Within DFT-HSE06, Ge2 O7 Sn1 Zr1 (space group C2) is found to have a cell volume (Z = 2) of 303.2 Å³.
Within DFT-PBEsol, Ag2 Co5 Cu1 (space group P3m1) is found to have a unit-cell volume (Z = 1) of 98.15 Å³.
Sc2CuGe3 (space group P-6m2) was studied in DFT-HSE06, where its volume of the conventional unit cell (6 atoms) equals 103.8 Å³.
Al3 Ru8 Sn2 Ta3 (space group Pm-3m) was studied in DFT-r2SCAN, where its conventional cell volume equals 238.7 Å³ and its number of atoms in the cell equals 16.
Within RPBE, Ag2 Al1 Cu1 (space group P3m1) is found to have a volume of the unit cell (4 atoms) of 65.77 Å³.
Ca2Ti3O8 (space group R-3m) was studied in PBE0, where its volume of the conventional unit cell (hexagonal axes, Z = 3) equals 480.1 Å³ and its volume per atom equals 12.31 Å³.
Within DFT-r2SCAN, La5Ir2AgIn2 (space group P4/mbm) is found to have a unit-cell volume (20 atoms) of 575.8 Å³ and a volume per atom of 28.79 Å³.
S2 Se2 V1 W1 (space group P3m1) was studied in PBE+D3(BJ), where its conventional cell volume equals 109.5 Å³, its number of formula units Z equals 1 and its volume per atom equals 18.24 Å³.
As3 In2 La1 Sr1 (space group P63mc) was studied in r2SCAN+rVV10, where its cell volume V equals 401.5 Å³ and its number of atoms in the cell equals 14.
Os3 Sc1 Ti1 Zr1 (space group P4mm) was studied in DFT-r2SCAN, where its unit cell volume (6 atoms) equals 97.14 Å³.
Within DFT-r2SCAN, CaMgNi4 (space group F-43m) is found to have a unit cell volume of 335.0 Å³ and a number of atoms in the cell of 24.
Within PET-OMat-S (machine-learned potential), Rb5CuSe3 (space group P-62m) is found to have a conventional cell volume (Z = 1) of 369.9 Å³.
Within r2SCAN+D3(BJ), BaV2F12 (space group P1) is found to have a conventional cell volume (15 atoms) of 213.7 Å³.
Al1 Cs1 Te4 Zn2 (space group P2/c) was studied in HSEsol, where its unit cell volume (Z = 2) equals 607.2 Å³.
Ca2AlVO5 (space group Cm) was studied in r2SCAN+U, where its unit cell volume equals 430.9 Å³, its number of atoms in the cell equals 36 and its volume per atom equals 11.97 Å³.
RbKCdO2 (space group I4mm) was studied in PET-MAD-S 1.6 (machine-learned potential), where its volume of the unit cell equals 226.2 Å³ and its number of formula units Z equals 2.